Task: estimate the PBEsol+DMFT result for Ni2RuAlC (space group P4/mmm, no. 123).
Answer: electronic specific heat coefficient 6.595 mJ/(mol K²)

Q: What does PBEsol+DMFT give for WNb2Hf2C5 (space group R-3m, no. 166)?
A: The electronic specific heat coefficient is 6.10 mJ/(mol K²).

Task: estimate the r2SCAN meta-GGA result for AgMnCr4Se8 (space group F-43m).
Answer: constant-volume heat capacity (Cv, 50 K) 99 J/(mol K), constant-volume heat capacity (Cv, 100 K) 221 J/(mol K), constant-volume heat capacity (Cv, 200 K) 307 J/(mol K), constant-volume heat capacity (Cv, 298 K) 329 J/(mol K), constant-volume heat capacity (Cv, 600 K) 344 J/(mol K) and constant-volume heat capacity (Cv, 1000 K) 347 J/(mol K)

Q: What does r2SCAN meta-GGA give for Mn3B2 (space group P4/mbm, no. 127)?
A: The energy above the convex hull is 78 meV atom⁻¹, the cohesive energy is 4.71 eV atom⁻¹, the DOS at the Fermi level is 0.58 per eV per atom, the band value of the electronic specific heat coefficient is 6.85 mJ/(mol K²) and the mass per unit volume is 7.00 g/cm^3.

Task: estimate the r2SCAN meta-GGA result for Pt5IrNi4 (space group P4/mmm, no. 123).
Answer: energy above the convex hull 45 meV atom⁻¹, cohesive energy 5.49 eV atom⁻¹, DOS at the Fermi level 1.10 per eV per atom, band value of the electronic specific heat coefficient 25.8 mJ/(mol K²), mass per unit volume 17.32 g/cm^3 and formation energy E_f calculated with spin–orbit coupling (SOC) -0.067 eV atom⁻¹

Q: What does r2SCAN meta-GGA give for Mo5C2 (space group C2/c, no. 15)?
A: The energy above the convex hull is 51 meV atom⁻¹, the cohesive energy is 6.26 eV atom⁻¹, the DOS at the Fermi level is 0.60 per eV per atom, the band value of the electronic specific heat coefficient is 9.87 mJ/(mol K²) and the mass per unit volume is 9.23 g/cm^3.

Task: estimate the r2SCAN meta-GGA result for Zn6Mo (space group Fm-3m, no. 225).
Answer: energy above the convex hull 4 meV atom⁻¹, cohesive energy 2.11 eV atom⁻¹, DOS at the Fermi level 0.40 per eV per atom, band value of the electronic specific heat coefficient 6.58 mJ/(mol K²) and mass per unit volume 7.33 g/cm^3

Task: estimate the r2SCAN meta-GGA result for Fe5Co2 (space group C2/m).
Answer: energy above the convex hull 58 meV atom⁻¹, cohesive energy 4.77 eV atom⁻¹, DOS at the Fermi level 0.39 per eV per atom, band value of the electronic specific heat coefficient 6.37 mJ/(mol K²) and mass per unit volume 8.21 g/cm^3

Q: What does r2SCAN meta-GGA give for inverse spinel magnesium gallium oxide (MgGa2O4) (space group Imma, no. 74)?
A: The S_vib(50 K) is 2.8 J/(mol K), the S_vib(100 K) is 17.5 J/(mol K), the S_vib(200 K) is 62.3 J/(mol K), the S_vib(298 K) is 106.4 J/(mol K), the S_vib(600 K) is 208.6 J/(mol K) and the S_vib(1000 K) is 293.3 J/(mol K).

Task: estimate the PBEsol+DMFT result for PtCrHf2 (space group P4/mmm, no. 123).
Answer: electronic specific heat coefficient 11.480 mJ/(mol K²)

Q: What does PBEsol+DMFT give for the (11-20) face of VInSe2 (space group P-6m2, no. 187) (4.9-Å-thick slab)?
A: The electronic specific heat coefficient is 4.000 mJ/(mol K²).

Q: What does PBEsol+DMFT give for a thin (100)-oriented layer of AlNiCoRu (~7 Å thick, outermost Al replaced by Ir)?
A: The electronic specific heat coefficient is 41.60 mJ/(mol K²).

Task: estimate the PBEsol+DMFT result for MoHf7 (space group P4/mmm, no. 123).
Answer: electronic specific heat coefficient 30.952 mJ/(mol K²)

Experimentally, TaGe2 (CrSi2 type, P6222) has a density of 11.28 g/cm³ (pycnometric).
Q: What does r2SCAN meta-GGA give for TaGe2 (tantalum digermanide) (space group I4/mmm, no. 139)?
A: The energy above the convex hull is 77 meV atom⁻¹, the cohesive energy is 5.38 eV atom⁻¹, the DOS at the Fermi level is 0.25 per eV per atom, the band value of the electronic specific heat coefficient is 1.77 mJ/(mol K²), the mass per unit volume is 11.22 g/cm^3 and the formation energy E_f calculated with spin–orbit coupling (SOC) is -0.146 eV atom⁻¹.

Task: estimate the PBEsol+DMFT result for Fe2VC (space group Pna21, no. 33) (-1.5% [100] uniaxial strain).
Answer: electronic specific heat coefficient 15.668 mJ/(mol K²)

Task: estimate the r2SCAN+rVV10 result for MgSb (space group Pnma, no. 62).
Answer: energy above the convex hull 96 meV atom⁻¹, cohesive energy 2.62 eV atom⁻¹, DOS at the Fermi level 0.19 per eV per atom, band value of the electronic specific heat coefficient 0.92 mJ/(mol K²), mass per unit volume 4.39 g/cm^3 and formation energy E_f calculated with spin–orbit coupling (SOC) -0.315 eV atom⁻¹

Task: estimate the r2SCAN+U result for Nb2Ti2SrO6 (space group P4/mmm, no. 123).
Answer: energy above the convex hull 51 meV atom⁻¹, DOS at the Fermi level 0.15 per eV per atom, band value of the electronic specific heat coefficient 3.8 mJ/(mol K²) and mass per unit volume 5.74 g/cm^3

Q: What does DFT (PBEsol) give for SnHfSe (space group P4/nmm, no. 129)?
A: The S(298.15 K) is 115.92 J/(mol K).

Q: What does r2SCAN meta-GGA give for AlZn2Y (space group Cmcm, no. 63)?
A: The energy above the convex hull is 5 meV atom⁻¹, the cohesive energy is 3.12 eV atom⁻¹, the DOS at the Fermi level is 0.28 per eV per atom, the band value of the electronic specific heat coefficient is 2.68 mJ/(mol K²) and the mass per unit volume is 5.53 g/cm^3.

Task: estimate the r2SCAN+rVV10 result for amorphous Si–Ca–O–N (27.9 at.% Si, 10.8 at.% Ca, 50.9 at.% O and 10.4 at.% N) (remark: a learned potential made the glass).
Answer: vibrational entropy S_vib at 300 K 1.84 k_B per atom and zero-point energy (ZPE) 95.2 meV atom⁻¹

Task: estimate the PBEsol+DMFT result for Ni3Co2 (space group I4/mmm, no. 139) (in the unit cell of Rh2Ni3).
Answer: electronic specific heat coefficient 191.55 mJ/(mol K²)

Task: estimate the PBEsol+DMFT result for Co6NiTi (space group P4/mmm, no. 123) (ordered, space group P4/mmm, 67% unlike pairs).
Answer: electronic specific heat coefficient 82.96 mJ/(mol K²)

Task: estimate the r2SCAN meta-GGA result for Zr3MnCo7Ir (space group R3m).
Answer: energy above the convex hull 52 meV atom⁻¹, cohesive energy 5.35 eV atom⁻¹, DOS at the Fermi level 0.81 per eV per atom, band value of the electronic specific heat coefficient 22.9 mJ/(mol K²), mass per unit volume 9.28 g/cm^3 and formation energy E_f calculated with spin–orbit coupling (SOC) -0.305 eV atom⁻¹

Q: What does r2SCAN meta-GGA give for CoSn2 (cobalt distannide) (space group I4/mcm, no. 140)?
A: The energy above the convex hull is 112 meV atom⁻¹, the cohesive energy is 3.64 eV atom⁻¹, the DOS at the Fermi level is 0.29 per eV per atom, the band value of the electronic specific heat coefficient is 2.07 mJ/(mol K²), the mass per unit volume is 9.04 g/cm^3 and the formation energy E_f calculated with spin–orbit coupling (SOC) is 0.116 eV atom⁻¹.

Task: estimate the r2SCAN+rVV10 result for Cd2AgK3Cl9 (space group P-3m1, no. 164).
Answer: energy above the convex hull 75 meV atom⁻¹, cohesive energy 2.94 eV atom⁻¹, DOS at the Fermi level 0.14 per eV per atom, band value of the electronic specific heat coefficient 5.0 mJ/(mol K²) and mass per unit volume 3.17 g/cm^3

Task: estimate the PBEsol+DMFT result for Pd2ZrSr (space group P4/mmm, no. 123).
Answer: electronic specific heat coefficient 5.596 mJ/(mol K²)

Task: estimate the PET-OMAD-S (machine-learned potential) result for AlGa2BSb4 (space group P-42m, no. 111).
Answer: lowest ω_opt(Γ) (< 0 if imaginary) 57.13 cm-1, directionally averaged linear coefficient of thermal expansion (CTE) at 300 K 4.924 ppm/°C, macroscopic Grüneisen parameter at 300 K 0.583, constant-pressure heat capacity at 300 K 181.84 J/(mol K) and S(298.15 K) 271.52 J/(mol K)

Q: What does r2SCAN meta-GGA give for Cs2Au2Si (space group C2/c)?
A: The energy above the convex hull is 158 meV atom⁻¹, the cohesive energy is 2.77 eV atom⁻¹, the DOS at the Fermi level is 0.30 per eV per atom, the band value of the electronic specific heat coefficient is 3.50 mJ/(mol K²), the mass per unit volume is 6.57 g/cm^3 and the formation energy E_f calculated with spin–orbit coupling (SOC) is -0.197 eV atom⁻¹.

Q: What does PBEsol+DMFT give for Zr2Ti3Al (space group R-3m)?
A: The electronic specific heat coefficient is 28.038 mJ/(mol K²).

Q: What does PBEsol+DMFT give for CoRbSe2 (space group I-4m2, no. 119)?
A: The electronic specific heat coefficient is 10.436 mJ/(mol K²).

Task: estimate the PBEsol+DMFT result for Al4GaRhSc (space group P4/mmm, no. 123).
Answer: electronic specific heat coefficient 4.697 mJ/(mol K²)

Task: estimate the a learned potential, harmonic, at constant volume, without any electrons' part, on a structure that the potential relaxed and DFT didn't result for Bi3Al2GaInAs (space group Cm, no. 8).
Answer: MLIP harmonic C_V(298 K) 188.0 J/(mol K)